* BaMg<sub>4</sub>Au<sub>2</sub> (P4<sub>2</sub>/mnm): r²SCAN elastic constant C<sub>11</sub> 69.6 GPa, elastic constant C<sub>12</sub> 35.0 GPa, elastic constant C<sub>13</sub> 42.6 GPa, elastic constant C<sub>33</sub> 74.8 GPa, elastic constant C<sub>44</sub> 33.7 GPa, elastic constant C<sub>66</sub> 21.3 GPa
* Rb<sub>2</sub>Pb<sub>4</sub>O<sub>7</sub> (P-1): r²SCAN elastic constant C<sub>24</sub> 0.3 GPa, elastic constant C<sub>25</sub> -0.2 GPa, elastic constant C<sub>26</sub> -0.1 GPa, elastic constant C<sub>34</sub> 0.9 GPa, elastic constant C<sub>35</sub> 0.6 GPa, elastic constant C<sub>36</sub> 0.3 GPa
* Sb<sub>4</sub>As<sub>2</sub>Se<sub>3</sub> (C2/m): r2SCAN+rVV10 elastic constant C<sub>46</sub> -0.9 GPa
* Sr6IrAu (C2/m): r2SCAN+rVV10 elastic constant C<sub>44</sub> 7.4 GPa, elastic constant C<sub>55</sub> 15.7 GPa, elastic constant C<sub>66</sub> 7.6 GPa, elastic constant C<sub>15</sub> -6.1 GPa, elastic constant C<sub>25</sub> 2.0 GPa, elastic constant C<sub>35</sub> -3.4 GPa
* Y<sub>4</sub>SiAsS<sub>2</sub> (P2/m): r²SCAN elastic constant C<sub>46</sub> 16.9 GPa
* VRh2Pt (P4/mmm): r²SCAN elastic constant C<sub>11</sub> 413 GPa, elastic constant C<sub>12</sub> 181 GPa, elastic constant C<sub>13</sub> 195 GPa, elastic constant C<sub>33</sub> 422 GPa, elastic constant C<sub>44</sub> 189 GPa, elastic constant C<sub>66</sub> 183 GPa
* Zr<sub>3</sub>NiCuAuAl<sub>3</sub> (P-6): r²SCAN elastic constant C<sub>11</sub> 226 GPa, elastic constant C<sub>12</sub> 87.5 GPa, elastic constant C<sub>13</sub> 113 GPa, elastic constant C<sub>33</sub> 195 GPa, elastic constant C<sub>44</sub> 108 GPa
* Ag<sub>2</sub>In<sub>2</sub>GeSe<sub>6</sub> (Cc): r2SCAN+rVV10 elastic constant C<sub>44</sub> 16.6 GPa, elastic constant C<sub>55</sub> 17.5 GPa, elastic constant C<sub>66</sub> 17.4 GPa, elastic constant C<sub>15</sub> -3.1 GPa, elastic constant C<sub>25</sub> -1.0 GPa, elastic constant C<sub>35</sub> -3.0 GPa
* GaPSe<sub>3</sub>S (P1): r2SCAN+rVV10 elastic constant C<sub>11</sub> 50.7 GPa, elastic constant C<sub>12</sub> 3.5 GPa, elastic constant C<sub>13</sub> 27.4 GPa, elastic constant C<sub>22</sub> 44.1 GPa, elastic constant C<sub>23</sub> 26.0 GPa, elastic constant C<sub>33</sub> 46.5 GPa
* CuAlGeS<sub>4</sub> (I-4): r²SCAN elastic constant C<sub>16</sub> 0.4 GPa
* KTi₂Cl₆ (C2/m, #12): r2SCAN+U+rVV10 elastic constant C<sub>44</sub> 10.2 GPa, elastic constant C<sub>55</sub> 10.6 GPa, elastic constant C<sub>66</sub> 13.1 GPa, elastic constant C<sub>15</sub> -5.3 GPa, elastic constant C<sub>25</sub> 3.5 GPa, elastic constant C<sub>35</sub> 1.7 GPa
* MoNiRu (P2<sub>1</sub>/m): r²SCAN elastic constant C<sub>44</sub> 102 GPa, elastic constant C<sub>55</sub> 115 GPa, elastic constant C<sub>66</sub> 89.4 GPa, elastic constant C<sub>15</sub> -10.1 GPa, elastic constant C<sub>25</sub> 12.7 GPa, elastic constant C<sub>35</sub> 1.5 GPa
* Co<sub>3</sub>AlSi<sub>5</sub> (C2/c): r²SCAN elastic constant C<sub>44</sub> 77.7 GPa, elastic constant C<sub>55</sub> 51.1 GPa, elastic constant C<sub>66</sub> 78.4 GPa, elastic constant C<sub>15</sub> 20.0 GPa, elastic constant C<sub>25</sub> -0.9 GPa, elastic constant C<sub>35</sub> -13.3 GPa
* Mn2Sn3O8 (C2/m): r2SCAN+U elastic constant C<sub>11</sub> 165 GPa, elastic constant C<sub>12</sub> 67.1 GPa, elastic constant C<sub>13</sub> 95.8 GPa, elastic constant C<sub>22</sub> 286 GPa, elastic constant C<sub>23</sub> 101 GPa, elastic constant C<sub>33</sub> 238 GPa
* Ir<sub>2</sub>GeSi (P2<sub>1</sub>/c): r²SCAN elastic constant C<sub>11</sub> 220 GPa, elastic constant C<sub>12</sub> 174 GPa, elastic constant C<sub>13</sub> 156 GPa, elastic constant C<sub>22</sub> 354 GPa, elastic constant C<sub>23</sub> 143 GPa, elastic constant C<sub>33</sub> 434 GPa
* Na<sub>7</sub>Al<sub>3</sub>O<sub>8</sub> (P-1): r²SCAN elastic constant C<sub>11</sub> 128 GPa, elastic constant C<sub>12</sub> 43.1 GPa, elastic constant C<sub>13</sub> 39.6 GPa, elastic constant C<sub>22</sub> 126 GPa, elastic constant C<sub>23</sub> 40.6 GPa, elastic constant C<sub>33</sub> 117 GPa
* ScSi4B18C (C2/m): r²SCAN elastic constant C<sub>44</sub> 179 GPa, elastic constant C<sub>55</sub> 180 GPa, elastic constant C<sub>66</sub> 119 GPa, elastic constant C<sub>15</sub> -3.9 GPa, elastic constant C<sub>25</sub> -0.7 GPa, elastic constant C<sub>35</sub> 32.8 GPa
* CuCo(PO<sub>4</sub>)<sub>2</sub> (P2<sub>1</sub>/m): r2SCAN+U elastic constant C<sub>46</sub> 12.7 GPa
* Ag2In2SiS6 (Cc): r²SCAN elastic constant C<sub>11</sub> 69.4 GPa, elastic constant C<sub>12</sub> 29.7 GPa, elastic constant C<sub>13</sub> 22.1 GPa, elastic constant C<sub>22</sub> 54.0 GPa, elastic constant C<sub>23</sub> 26.6 GPa, elastic constant C<sub>33</sub> 64.3 GPa
* ScAlSe3 (Pnma): r2SCAN+rVV10 elastic constant C<sub>11</sub> 49.0 GPa, elastic constant C<sub>12</sub> 19.5 GPa, elastic constant C<sub>13</sub> 29.6 GPa, elastic constant C<sub>22</sub> 99.5 GPa, elastic constant C<sub>23</sub> 13.1 GPa, elastic constant C<sub>33</sub> 50.0 GPa
* WMoS<sub>4</sub> (P-6m2): r2SCAN+rVV10 elastic constant C<sub>11</sub> 244 GPa, elastic constant C<sub>12</sub> 60.1 GPa, elastic constant C<sub>13</sub> 10.2 GPa, elastic constant C<sub>33</sub> 49.3 GPa, elastic constant C<sub>44</sub> 15.6 GPa
* SrAu<sub>2</sub>GeS<sub>4</sub> (I222): r2SCAN+rVV10 elastic constant C<sub>11</sub> 91.1 GPa, elastic constant C<sub>12</sub> 19.5 GPa, elastic constant C<sub>13</sub> 33.7 GPa, elastic constant C<sub>22</sub> 58.2 GPa, elastic constant C<sub>23</sub> 24.9 GPa, elastic constant C<sub>33</sub> 36.7 GPa
* NASICON-type SrTi<sub>4</sub>(PO<sub>4</sub>)<sub>6</sub>: r²SCAN elastic constant C<sub>11</sub> 120 GPa, elastic constant C<sub>12</sub> 6.0 GPa, elastic constant C<sub>13</sub> 57.6 GPa, elastic constant C<sub>33</sub> 177 GPa, elastic constant C<sub>44</sub> 67.3 GPa, elastic constant C<sub>14</sub> -11.1 GPa
* YPtSi<sub>2</sub> (Cmcm): r²SCAN elastic constant C<sub>44</sub> 63.6 GPa, elastic constant C<sub>55</sub> 58.4 GPa, elastic constant C<sub>66</sub> 66.9 GPa